Simulation summary

FrLiMgS2 in I-4m2, no. 119 / r²SCAN+rVV10 / nearest neighbours (Li–S): 2.46 Å / nearest neighbours (Mg–S): 2.46 Å / nearest neighbours (Fr–S): 3.74 Å
TiNb3O6 in R-3, no. 148 / G0W0 from r²SCAN (with r²SCAN's spin-orbit coupling added) / computed least direct gap by G0W0 with spin-orbit coupling: 1.38 eV / computed excess of the least direct gap over the band gap by G0W0 with spin-orbit coupling: 0.14 eV
a-Ta0.67Bi0.17Si0.16O2.25 / r²SCAN+rVV10 (remark: a learned potential made the glass; this method failed its lab check; its conductivities tend to be low) / Allen-Feldman thermal conductivity at 300 K: 0.618 W/(m K) / thermal diffusivity at 300 K: 0.294 mm²/s
Ti3AuN in Pm-3m, no. 221, +2% (001) biaxial strain / HISS (remark: doubtful: the cells may be in different spin or electronic states, so their differences needn't come from the stated change) / density of states within about 0.2 eV of the Fermi level: 0.232 states/eV per atom / spin polarisation near the Fermi level: 10.27 % / largest spin moment on one atom: 0.658 μB / energy relative to the unstrained cell: -32.67 meV/atom
Rh3IrGa4 in P4/mmm, no. 123 / DFT (r2SCAN) / states at the Fermi level per eV per atom of its element (Rh 4d): 0.55 / states at the Fermi level per eV per atom of its element (Ir 5d): 0.36 / states at the Fermi level per eV per atom of its element (Ga 4s): 0.060 / states at the Fermi level per eV per atom of its element (Ga 4p): 0.15
Li10AuN3 in P-6m2, no. 187 / DFT (r2SCAN) / electrons per atom (filled shells, Au 5d): 9.9 / band centre from the valence band top (filled shells, Au 5d): -3.24 eV / electrons per atom (filled shells, N 2p): 4.9 / band centre from the valence band top (filled shells, N 2p): -0.80 eV
Hf2CrIr in P4/mmm, no. 123 / SevenNet-0 (machine-learned potential) / elastic constant C44: 40.90 GPa / Poisson's ratio (Hill average): 0.403 / longitudinal speed of sound in a polycrystal: 3.954 km/s / transverse speed of sound in a polycrystal: 1.595 km/s / elastic Debye temperature: 209.3 K
Ca2LaAg in P4mm, no. 99 / DFT (r2SCAN) / nearest neighbours (Ca–Ag): 3.20 Å / nearest neighbours (La–Ag): 3.28 Å / nearest neighbours (Ca–Ca): 3.78 Å
ordered MgSe0.5Te0.5 in P3m1, no. 156, -1% (0001) biaxial strain / hybrid DFT (HSE06) / computed band gap: 2.60 eV
SrTi4(AsO4)6 in R-3, no. 148 / DFT (r2SCAN) / electronic permittivity: 3.73 / ionic permittivity: 13.5 / refractive index: 1.93 / birefringence: 0.005 / reflectance below the gap: 0.101 / electronic polarisability: 56.1 Å³ per formula unit
Cs3Mn2Br8 in R-3m, no. 166 / r²SCAN+U+rVV10 / states at the Fermi level per eV per atom of its element (Mn 3d): 0.72 / states at the Fermi level per eV per atom of its element (Br 4p): 0.79
GdMn4Al8 in I4/mmm, (110) surface, ending in 2 Al over 2 Al and 2 Mn / DFT (r2SCAN) / work function: 4.10 eV
Ni7Au2 in P-31m, no. 162 / DFT (r2SCAN) / density: 12.1 g/cm³
EuGa2Al2 in I4/mmm, no. 139 / DFT (r2SCAN) / quadrupole coupling size (Ga): 3.71 MHz / highest NQR line (Ga): 1.85 MHz / field gradient Vzz (Al): -1.52 ×10²¹ V/m² / field gradient's asymmetry (Al): 0.00 / quadrupole coupling size (Al): 5.39 MHz / highest NQR line (Al): 1.62 MHz
Sb4Se3 in R-3m / r²SCAN+rVV10 / volume: 28.4 Å³/atom
Sc6NiRu2Ir3 in C2/m, no. 12, +2% uniaxial strain parallel to [010] / DFT (r2SCAN) / density of states within about 0.4 eV of the Fermi level: 0.334 states/eV per atom / energy relative to the unstrained cell: 4.334 meV/atom / uniaxial stress, positive in tension: 4.169 GPa
ordered Mg0.5Cd0.25Zn0.25S in I-42m, no. 121, zinc-site vacancy, Δμ at the growth limit of lowest defect ΔHf / r²SCAN with HSE06 band edges (remark: further charges may be stable) / formation energy with Fermi level in mid gap: 2.09 eV
Y2Fe2Ir3B4 in Fmmm, no. 69 / DFT (r2SCAN) (remark: metallic, and in good metals electrons carry most of the heat) / bulk over shear modulus: 2.63 / longitudinal sound speed: 5.40 km/s / transverse sound speed: 2.71 km/s / mean sound speed: 3.04 km/s / Debye temperature: 381 K / minimum lattice thermal conductivity: 1.1 W/(m K)
β-lithium phosphate, interstitial hydrogen atom / r²SCAN, against HSE06's band edges / defect's donor level, below the conduction-band bottom: 3.12 eV / defect's acceptor level, above the valence-band top: 4.89 eV / defect's deepest level, from the nearer band edge: 3.12 eV / formation energy of interstitial H⁺ at the valence-band top, from H2 gas: -1.62 eV
strontium hexafluorotitanate in Fm-3m, no. 225 / r²SCAN+U, scaled to measurement / energy of Mn²⁺'s emission from r2SCAN+U: 2.32 eV
a-Si0.6B0.4OxNy (N/(N+O) = 0.48) / r²SCAN+rVV10 (remark: a learned potential made the glass) / longitudinal speed of sound: 7.77 km/s / transverse speed of sound: 4.47 km/s
Ti3ON3 in I-43m, no. 217 / DFT (r2SCAN) / electrons per atom (filled shells, Ti 3d): 2.2 / band centre from the Fermi level (filled shells, Ti 3d): -4.70 eV / electrons per atom (filled shells, O 2p): 4.8 / band centre from the Fermi level (filled shells, O 2p): -5.40 eV / electrons per atom (filled shells, N 2p): 4.1 / band centre from the Fermi level (filled shells, N 2p): -4.58 eV
Ca3La in P4/nmm / DFT (r2SCAN) / formation energy: 0.01 eV/atom
CrRuSb6 in C2/m, no. 12 / r²SCAN+rVV10 / formation energy: -0.09 eV/atom